First-principles data

NiScB2 (Cmcm) was studied in r2SCAN, where its bulk modulus B0 equals 206 GPa.
WNi4P16 (C2/c) was studied in r2SCAN, where its bulk modulus B0 equals 139 GPa.
Within optB88-vdW, smithsonite (ZnCO3) (R-3c) is found to have a bulk modulus B0 of 125 GPa. Measurements on it find a bulk modulus of 124 GPa.
Within r2SCAN+U, Zn2CoTeO6 (C2/c) is found to have a bulk modulus B0 of 154 GPa.
Hf2CN4 (P-3m1) was studied in PBEsol, where its bulk modulus B0 equals 177 GPa.
Pd4Ba3Si4 (Immm) was studied in r2SCAN, where its bulk modulus B0 equals 75 GPa.
Within r2SCAN+rVV10, Bi5Sr8Te (I-4) is found to have a bulk modulus B0 of 33 GPa.
Pt7W (Fm-3m) was studied in HSE06, where its bulk modulus B0 equals 293 GPa.
Within r2SCAN, IrNiV (Cm) is found to have a bulk modulus B0 of 273 GPa.
Within r2SCAN, AlPt6Y (P4/mmm) is found to have a bulk modulus B0 of 211 GPa.
Within r2SCAN, Au2Ag (Immm) is found to have a bulk modulus B0 of 136 GPa.
PtRuTiHfSb2 (Cc) was studied in SevenNet-l3i5 (machine-learned potential), where its bulk modulus B0 equals 153 GPa.
Within PBEsol, Mg2AcSi2 (P4/mmm) is found to have a bulk modulus B0 of 67 GPa.
SnCd2Pb2Se5 (C2/m) was studied in MACE-MPA-0 (machine-learned potential), where its bulk modulus B0 equals 48 GPa.
LiSrAlF6 (P-31c) was studied in HSEsol, where its bulk modulus B0 equals 66 GPa.
Within r2SCAN, Sn2RhLa (Cmcm) is found to have a bulk modulus B0 of 91 GPa.
Within r2SCAN+U, CrFe3O6 (I-4m2) is found to have a bulk modulus B0 of 163 GPa.
wurtzite GaN (P63mc) was studied in rVV10, where its bulk modulus B0 equals 166 GPa. Experimentally, GaN (P63mc) has a bulk modulus of 200 GPa.
Pt7MgSb2 (I4/mmm) was studied in r2SCAN, where its bulk modulus B0 equals 182 GPa.
Within r2SCAN+rVV10, Al2Ga4O9 (C2/m) is found to have a bulk modulus B0 of 193 GPa.
Bi2NbZr8 (C2/m) was studied in r2SCAN, where its bulk modulus B0 equals 98 GPa.
Within r2SCAN, Sc2Mn5B4 (Fmmm) is found to have a bulk modulus B0 of 164 GPa.
Mg2AsPSe6 (R3) was studied in MACE-MPA-0+D3(BJ) (machine-learned potential), where its bulk modulus B0 equals 27 GPa.
MoHf3Si2 (Cmmm) was studied in PET-OMAD-S (machine-learned potential), where its bulk modulus B0 equals 150 GPa.
Within PBEsol, Os4TiMgSc4 (P4/m) is found to have a bulk modulus B0 of 146 GPa.
Within r2SCAN, NbTa3C (C2/m) is found to have a bulk modulus B0 of 218 GPa.
AuSiP (R3m) was studied in r2SCAN, where its bulk modulus B0 equals 88 GPa.
Within r2SCAN+rVV10, TaRhSn (F-43m) is found to have a bulk modulus B0 of 186 GPa.
Au2YLa2 (P4/mbm) was studied in r2SCAN, where its bulk modulus B0 equals 65 GPa.
Within PET-OMAD-S (machine-learned potential), PtNi3Si8 (Pm-3m) is found to have a bulk modulus B0 of 150 GPa.
Within r2SCAN, Nb3CuO8 (P-1) is found to have a bulk modulus B0 of 154 GPa.
Co5Nb4As5 (I-4) was studied in r2SCAN, where its bulk modulus B0 equals 170 GPa.